DFT results

cubic Laves phase lanthanum dialuminide was studied in DFT (PBEsol), where its bulk resistivity at room temperature equals 51 μΩ·cm.